formula	symmetry	system	theory	remark	result
YNi5B2	Immm	-	r2SCAN meta-GGA	-	formation energy -0.43 eV/atom
rhombohedral Ba3SrBiO6	R-3, rhombohedral	at T = 300 K	r2SCAN meta-GGA	-	median free path (heat carriers) 10 nm; median speed (heat carriers) 2.1 km/s; median lifetime (heat carriers) 4.9 ps
triclinic Ag2AlAsS4	P1, triclinic	-	PET-MAD-S 1.6 (machine-learned potential)	-	formation energy -0.48 eV/atom
triclinic RbCoMnCl6	P1, triclinic	-	HSE06 hybrid DFT	-	computed band gap 1.81 eV
orthorhombic InAsSTe2	Imm2, orthorhombic	using the InSbSTe2 cell parameters	DFT (PBEsol)	doubtful	density of states within about 0.2 eV of the Fermi level 0.489 states/eV per atom
trigonal MoPt2Au2	P-3m1, trigonal	-	OFR2	-	density of states within about 0.2 eV of the Fermi level 0.849 states/eV per atom
a-Hf0.66Al0.34Ox	-	-	r2SCAN meta-GGA	a learned potential made the glass	static dielectric constant 16.361
Li3SbSe4	I-42m	-	PET-MAD-S 1.6 (machine-learned potential)	-	volume 25.2 Å³/atom
WMo2	Cmcm	-	r2SCAN meta-GGA	-	interband ε2 (0.5 eV) 31; interband ε2 (0.75 eV) 25; interband ε2 (1 eV) 23; interband ε2 (1.25 eV) 19; interband ε2 (1.5 eV) 21; interband ε2 (2 eV) 29
monoclinic ordered Hg0.5Cd0.5O	C2/m, monoclinic	(11-1) facet	r2SCAN meta-GGA	-	surface ionization energy 5.32 eV
tetragonal Cs2SeI4	I4/mmm, tetragonal	-	DFT-LDA	-	formation energy -1.20 eV/atom
rhombohedral Nd2Ni2S	R-3m, rhombohedral	(01-15) facet	RPBE	-	adsorption energy of N by RPBE -0.60 eV